With SevenNet-0 (machine-learned potential), we obtain for Sr4CaBi2O2 (P4/mmm) a volume of the conventional unit cell (Z = 1) of 258.8 Å³ and a volume per atom of 28.75 Å³.
With SevenNet-l3i5 (machine-learned potential), we obtain for Ca2Ni2Cu (Immm) a volume of the unit cell of 184.6 Å³ and a number of formula units Z of 2.
With DFT (r2SCAN), we obtain for LaPd4Au (F-43m) a unit cell volume (24 atoms) of 439.2 Å³.
Calculations on PtNiGeSi (P2_1/m) with DFT (PBE) yield a conventional cell volume (8 atoms) of 117.1 Å³.
With PBE+D2, we obtain for MgCdTe2 (P-4m2) a conventional cell volume of 136.0 Å³ and a number of formula units Z of 1.
With hybrid DFT (HSE06), we obtain for Li2S2 (I4/mcm) a unit cell volume (16 atoms) of 329.6 Å³.
Calculations on AlSb (P42/mnm) with SevenNet-0 (machine-learned potential) yield a cell volume V (8 atoms) of 253.1 Å³.
With LAK, we obtain for Pb2CGe (P3m1) a conventional cell volume (8 atoms) of 215.7 Å³.
With DFT (PBEsol), we obtain for ZrTiN (Pmn21) a volume of the conventional unit cell (6 atoms) of 83.40 Å³ and a volume per atom of 13.90 Å³.
With PET-OMat-S (machine-learned potential), we obtain for TaNi3 (Fm-3m) a cell volume V of 199.8 Å³ and a number of atoms in the cell of 16.
Calculations on KBa2SrCrTiRu2O12 (Cmme) with r2SCAN+U yield a volume of the unit cell of 981.6 Å³ and a number of atoms in the cell of 80.
With PET-OMat-S (machine-learned potential), we obtain for SiC7 (P-43m) a unit cell volume (Z = 1) of 55.53 Å³.
Calculations on La4WSe2S (Fmmm) with DFT (r2SCAN) yield a conventional cell volume (Z = 8) of 1797 Å³ and a volume per atom of 28.08 Å³.
Calculations on Ba2SrAlO (P4/mmm) with MACE-MPA-0 (machine-learned potential) yield a conventional cell volume (Z = 1) of 156.8 Å³.
With sX-LDA, we obtain for ZnIn2GeO6 (R3) a unit-cell volume (hexagonal axes, Z = 3) of 318.9 Å³.
With DFT (r2SCAN), we obtain for Co4NiPt4 (I4/mmm) a cell volume V (18 atoms) of 234.2 Å³ and a volume per atom of 13.01 Å³.